Calculated properties

Task: estimate the DFT (LDA) result for the (010) surface of In2AlF6 [C2/m] (3.6 Å film) (remark: doubtful: it includes the strain energy of another functional's geometry).
Answer: surface energy per unit area 0.40 J m-2